Calculated properties

## TiBiRu2O6 (space group R3)
PBE results
remark: another spin order may be lower
magnetic moment: 1.00 μB/formula unit

## hexagonal cesium trichlorovanadate(II) (space group P63/mmc)
HISS results
remark: not the ground state
magnetic moment per formula unit: 3.0 μB

## tantalum diphosphide (space group C2/m)
r2SCAN results
net magnetic moment: 0.00 μB per formula unit

## LiVTiSe4 (space group Cm)
HSE06 results
magnetic moment: 2.01 μB per formula unit

## Ti18TaFeC20 (space group I4/m)
r2SCAN results
remark: the magnetic order is undecided
magnetic moment: 0.00 μB/formula unit

## CsNaLiSb (space group Pmn21)
r2SCAN+rVV10 results
total magnetic moment: 0.00 μB per formula unit

## Y2PaRu (space group Pnma)
r2SCAN results
magnetic moment per formula unit: 1.09 μB

## Sn7MoO16 (space group C2)
PBEsol results
net magnetic moment: 0.00 μB per formula unit

## Os2GeSi (space group P21)
r2SCAN results
total spin moment per formula unit: 0.00 μB

## L12 PtNi3 (space group Pm-3m)
PW91 results
net magnetic moment: 2.44 μB per formula unit

## InP2N4 (space group P-62m)
HSE06 results
total magnetic moment per formula unit: 0.00 μB

## Na2NiPd2 (space group C2/m)
HISS results
remark: another spin order may be lower
net magnetic moment: 0.99 μB per formula unit

## Fe2Pd3Pt3 (space group Pmmm)
r2SCAN results
magnetic moment: 9.4 μB per formula unit

## LaB2O4Cl (space group P-1)
r2SCAN results
total spin moment: 0.00 μB/formula unit

## GeSi13C14 (space group Pmm2)
r2SCAN+rVV10 results
magnetic moment: 0.00 μB per formula unit

## Zr2Fe3Si (space group P63/mmc)
PBE results
total spin moment: 4.0 μB per formula unit

## CoIr2S5 (space group P21/m)
HSE06+D3 results
magnetic moment: 0.00 μB/formula unit

## Cu2MnZrF8 (space group I-4)
r2SCAN results
remark: another spin order may be lower
total magnetic moment per formula unit: 5.00 μB

## NaBi3O4Cl2 (space group Amm2)
r2SCAN results
total spin moment: 0.00 μB per formula unit

## Sc2Zr3N4 (space group C2/m)
r2SCAN+rVV10 results
net moment per formula unit: 0.00 μB

## YCr3B4S12 (space group R32)
PBE results
magnetic moment: 0.00 μB/formula unit

## Ni6RhO8 (space group Fm-3m)
r2SCAN results
total spin moment: 1.00 μB per formula unit

## NaLiCoF4 (space group P4122)
PBE+U results
magnetic moment: 0.00 μB per formula unit

## BaWSe4 (space group Pnma)
HSE06 results
total magnetic moment: 0.00 μB/formula unit

## rock-salt ZrB (space group Fm-3m)
r2SCAN results
magnetic moment: 0.00 μB/formula unit

## CuNbS2 (space group P-6m2)
r2SCAN results
magnetic moment: 0.00 μB/formula unit

## Cr7PdGa4 (space group P4/mmm)
r2SCAN results
magnetic moment: 0.00 μB/formula unit

## Heusler YPd2Pb
r2SCAN results
magnetic moment per formula unit: 0.00 μB

## Fe6Co5Ni (space group Cmmm)
WC results
remark: another spin order may be lower
net moment: 25.9 μB per formula unit

## Cu2HgSnSe3S (space group Cm)
r2SCAN+rVV10 results
net magnetic moment per formula unit: 0.00 μB

## YFeSc2O6 (space group P63/mmc)
r2SCAN+U results
total spin moment per formula unit: 0.00 μB

## AlSn2Bi (space group Pmn21)
r2SCAN+rVV10 results
net moment per formula unit: 0.00 μB